## Co3 Fe3 Ge2 in Pmmm, no. 47
DFT (r2SCAN) results
plasma frequency: 4.34 eV
rms Fermi velocity: 5.34 ×10⁵ m/s
resistivity times mean free path: 15.7 ×10⁻¹⁶ Ω m²
lowest plasma frequency: 3.90 eV
highest plasma frequency: 4.59 eV
resistivity times mean free path along best axis: 14.0 ×10⁻¹⁶ Ω m²

## Al1 Ni2 O6 Ta1 in R3, no. 146
r2SCAN+U results
density: 6.93 g/cm³
energy above competing phases: 47 meV/atom

## Ba2 Fe1 La1 O5 in P21/c, no. 14
r2SCAN+U results
mean Bader charge (Ba): 1.55 e
mean Bader charge (La): 2.09 e
mean Bader charge (Fe): 1.71 e
mean Bader charge (O): -1.38 e

## Ni16 Si7 Ta6 in Fm-3m, no. 225
DFT (r2SCAN) results
mean on site force constant (Ta): 179 N/m
mean on site force constant (Ni): 188 N/m
mean on site force constant (Si): 222 N/m

## Pd6 S1 Sn2 in P-62m, no. 189
DFT (r2SCAN) results
states at the Fermi level: 0.30 per eV per atom

## Cd1 Te2 Zn1 in Cm, no. 8, H interstitial (H_{i}), at the allowed chemical potentials that minimize its formation energy
r2SCAN+rVV10 with HSE06 band edges results
formation energy with Fermi level in mid gap: 2.11 eV

## Ba2 N3 V1 in Cmce, no. 64, Mo atom occupying a vanadium lattice site (Mo_{V}), at the allowed chemical potentials that minimize its formation energy
r2SCAN with HSE06 band edges results
remark: further charges may be stable
formation energy with Fermi level at valence band top (charge +1): -1.98 eV

## Mg3 Sc1 in Pm-3m, no. 221
DFT (r2SCAN) results
volume: 22.8 Å³/atom

## S8 Ta5 in C2/m, no. 12
r2SCAN+rVV10 results
nearest neighbours (Ta–S): 2.43 Å

## terlinguaite (Hg2OCl)
r2SCAN+SOC results
valence spin splitting: 0.00 meV
valence spin splitting coefficient α: 0.00 eV Å
conduction spin splitting: 0.00 meV
conduction spin splitting coefficient α: 0.00 eV Å

## RbBrF6 in R-3m
DFT (r2SCAN) results
electrons per atom (filled shells, Rb 4p): 6.0
band centre from the valence band top (filled shells, Rb 4p): -7.29 eV
electrons per atom (filled shells, Br 4p): 2.2
band centre from the valence band top (filled shells, Br 4p): -7.07 eV
electrons per atom (filled shells, F 2p): 5.4
band centre from the valence band top (filled shells, F 2p): -2.67 eV

## Ag1 Bi3 Te5 in C2/m, no. 12, Bi vacancy (V_{Bi}), Wyckoff 4i, x = 0.03, y = 0, z = 0.29, growth conditions giving the defect its lowest formation energy
r2SCAN+rVV10 with HSE06 band edges results
remark: further charges may be stable
formation energy with Fermi level at valence band top (charge +1): 1.04 eV
formation energy with Fermi level at valence band top (charge -3): 1.10 eV